Calculated properties

Task: estimate the r²SCAN+D3(BJ) result for strontium oxide (SrO2) (space group #139).
Answer: cell volume 82.49 Å³, number of atoms in the cell 6 and volume per atom 13.75 Å³

Q: What does optB86b-vdW give for CdSb2O6 (space group #162)?
A: The unit cell volume (Z = 1) is 117.4 Å³.

Q: What does BEEF-vdW give for Ag4AuSn intermetallic (space group #5)?
A: The unit-cell volume (Z = 2) is 234.4 Å³.

Task: estimate the DFT (LDA) result for Ge9Sn2Si (space group #8).
Answer: unit cell volume (Z = 2) 569.4 Å³ and volume per atom 23.72 Å³

Task: estimate the SevenNet-0 (machine-learned potential) result for CrMoN2 (space group Pmm2).
Answer: unit cell volume (4 atoms) 37.77 Å³

Task: estimate the DFT-PBE result for BaSrHfSnO6 (space group #216).
Answer: conventional cell volume 575.1 Å³, number of atoms in the cell 40 and volume per atom 14.38 Å³

Q: What does DFT (LDA) give for Al2PAs (space group R3m)?
A: The cell volume V (hexagonal axes, 12 atoms) is 253.6 Å³.

Task: estimate the DFT-r2SCAN result for ZrTiAl6 (space group P4/mmm).
Answer: volume of the conventional unit cell (8 atoms) 132.6 Å³

Q: What does DFT-r2SCAN give for Cs3NaAu2AsP (space group #6)?
A: The unit cell volume is 298.2 Å³ and the number of formula units Z is 1.

Task: estimate the PBE+D3(BJ) result for SbP (space group #4).
Answer: cell volume V 91.43 Å³ and number of formula units Z 2

Task: estimate the DFT-r2SCAN result for calcium gadolinium cobalt arsenide (CaGdCo4As4) (space group #123).
Answer: cell volume V 160.2 Å³, number of formula units Z 1 and volume per atom 16.02 Å³

Task: estimate the optPBE-vdW result for Y2VIr2Rh intermetallic (space group #12).
Answer: unit-cell volume 216.8 Å³ and number of formula units Z 2

Q: What does MACE-MPA-0 (machine-learned potential) give for lanthanum lutetium oxide (LaLuO3) (space group #167)?
A: The unit cell volume (hexagonal axes) is 442.6 Å³ and the number of formula units Z is 6.

Q: What does HSE12s+SOC give for PtAgIn6 intermetallic (space group #187)?
A: The unit cell volume is 188.2 Å³ and the number of formula units Z is 1.

Q: What does DFT-r2SCAN give for scandium molybdenum silicide (ScMoSi) (space group #62)?
A: The volume of the unit cell is 202.4 Å³, the number of formula units Z is 4 and the volume per atom is 16.87 Å³.

Q: What does DFT-PBE give for TaV2CN2 (space group #156)?
A: The conventional cell volume (6 atoms) is 58.11 Å³.

Q: What does DFT-r2SCAN give for Li4(BH4)I3 (space group #186)?
A: The volume of the conventional unit cell (Z = 2) is 492.2 Å³.

Q: What does rigid-ion Morse (force field) give for CaIrO3-type MgGeO3?
A: The unit cell volume (Z = 4) is 187.9 Å³.

Q: What does PET-OMAD-S (machine-learned potential) give for CsSnSbBr6 (space group #149)?
A: The unit-cell volume (Z = 1) is 378.9 Å³ and the volume per atom is 42.10 Å³.

Q: What does DFT-r2SCAN give for MgZnSeS (space group #156)?
A: The cell volume is 91.20 Å³, the number of formula units Z is 1 and the volume per atom is 22.80 Å³.

Task: estimate the DFT-r2SCAN result for nickel cobalt sulfide (Ni3Co3S8) (space group #166).
Answer: cell volume V (hexagonal axes) 607.3 Å³, number of formula units Z 3 and volume per atom 14.46 Å³

Q: What does MACE-MPA-0 (machine-learned potential) give for Y3Ir2Cu intermetallic (space group #123)?
A: The volume of the conventional unit cell is 123.8 Å³ and the number of atoms in the cell is 6.

Q: What does DFT-r2SCAN give for tantalum tungsten silicide (Ta7WSi16) (space group #22)?
A: The unit cell volume is 1372 Å³ and the number of atoms in the cell is 96.

Q: What does DFT-r2SCAN give for Nb7Cu intermetallic (space group #139)?
A: The unit cell volume is 277.4 Å³, the number of atoms in the cell is 16 and the volume per atom is 17.34 Å³.